r²SCAN run on In₃Au₉Sm₂ (No. 115) (remark: 4f moments left out) finished: total spin moment per formula unit = 0.00 μB
r²SCAN run on Mn₂CdTe₃ (No. 156) finished: net moment = 0.00 μB per formula unit
HSE run on TiInTlKCl₆ (No. 146) (remark: another spin order may be lower) finished: total magnetic moment = 1.0 μB/formula unit
DFT-LDA run on Ni3TeO6-type ScSbMn₂O₆ (remark: not the ground state) finished: net moment per formula unit = 10.0 μB
GGA-PBEsol run on Bi₅Pb₂In₅Ta₃ (No. 129) finished: total spin moment = 0.00 μB/formula unit
r²SCAN+rVV10 run on Cu₂NaKO₄ (No. 10) finished: magnetic moment per formula unit = 0.00 μB
r²SCAN run on monazite-type calcium sulphate finished: net magnetic moment = 0.00 μB/formula unit
GGA-PBE run on antifluorite beryllium carbide finished: magnetic moment = 0.00 μB/formula unit
r²SCAN+U run on FrNp2F8 (C2/m) finished: magnetic moment per formula unit = 7.00 μB
GGA-PBE run on Mn2FeNi3 (Cmmm) (remark: another spin order may be lower) finished: magnetic moment per formula unit = 4.84 μB
GGA-PBEsol run on PdCoNi (P3m1) (remark: another spin order may be lower) finished: net magnetic moment = 2.83 μB/formula unit
r²SCAN+rVV10 run on TiYGe (No. 139) finished: net magnetic moment per formula unit = 1.8 μB
r²SCAN run on ordered scheelite-type bismuth iron molybdate (remark: in its own antiferromagnetic order) finished: magnetic moment per formula unit = 0.00 μB
r²SCAN run on Li3Zn2SbO6 (C2/m) finished: total magnetic moment = 0.00 μB per formula unit
r²SCAN run on Fe8SbAs3 (I4mm) (remark: another spin order may be lower) finished: magnetic moment = 21.87 μB/formula unit
WC run on L10 PtNi (No. 123) finished: magnetic moment per formula unit = 1.06 μB
mBEEF run on Fe₅Si (No. 123) finished: total spin moment = 12.14 μB per formula unit
r²SCAN run on Ti₂PbBaO₆ (No. 38) finished: magnetic moment = 0.00 μB per formula unit
r²SCAN run on NbBO4 (I41/a) finished: net magnetic moment = 0.00 μB/formula unit
r²SCAN run on GaFeMnHoC (No. 12) (remark: 4f moments left out) finished: magnetic moment = 0.00 μB per formula unit
r²SCAN+rVV10 run on SnPtLi₂ (No. 216) finished: net moment per formula unit = 0.00 μB
r²SCAN run on Ba2PN3 (Cmce) finished: net magnetic moment per formula unit = 0.00 μB
GGA-PBEsol run on Cs4CrGeBr12 (R-3m) (remark: another spin order may be lower) finished: magnetic moment per formula unit = 2.12 μB
r²SCAN run on Ba₄OF₃ (No. 166) finished: total magnetic moment per formula unit = 0.00 μB